Calculated properties

We ran r2SCAN meta-GGA on N and O on each other's sites in Ti8ON7 (Fm-3m) (charge: 0) and found that its energy to exchange two nearby atoms is 0.07 eV.

When the Ti–Zn exchange defect in Ti<sub>2</sub>ZnN MAX phase (charge: 0) is calculated with r2SCAN meta-GGA, the energy to exchange two nearby atoms is 2.94 eV.

When Ga and La on each other's sites in orthorhombic LaGaO3 (Pnma) (charge: 0) is calculated with r2SCAN meta-GGA, the energy to exchange two nearby atoms is 5.13 eV.

We ran r2SCAN meta-GGA on the Ge–Zr exchange defect in orthorhombic zirconium digermanide (Cmcm) (charge: 0) and found that its energy to exchange two nearby atoms is 3.54 eV.

We ran r2SCAN meta-GGA on the In–Rh exchange defect in shandite-type Rh<sub>3</sub>In<sub>2</sub>S<sub>2</sub> (charge: 0) and found that its energy to exchange two nearby atoms is 3.29 eV.

We ran r2SCAN meta-GGA on the Nd–Sc exchange defect in tetragonal NdScSi (I4/mmm) (charge: 0) and found that its energy to exchange two nearby atoms is 1.42 eV.

When the Ge–Nb exchange defect in A15 niobium-germanium (charge: 0) is calculated with r2SCAN meta-GGA, the energy to exchange two nearby atoms is 0.58 eV.

When the Ru–Y exchange defect in orthorhombic Y<sub>3</sub>Ru (Pnma) (charge: 0) is calculated with r2SCAN meta-GGA, the energy to exchange two nearby atoms is 4.28 eV.

We ran r2SCAN meta-GGA on the Cu–Sn exchange defect in hexagonal Cu<sub>2</sub>ZrSn (P6<sub>3</sub>/mmc) (charge: 0) and found that its energy to exchange two nearby atoms is 1.95 eV.

We ran r2SCAN meta-GGA on Ge and Mo on each other's sites in beta-MoGe2 (I4/mmm) (charge: 0) and found that its energy to exchange two nearby atoms is 4.57 eV.

We ran r2SCAN meta-GGA on the Cu–In exchange defect in chalcopyrite copper indium sulfide (I-42d) (charge: 0) and found that its energy to exchange two nearby atoms is 0.99 eV.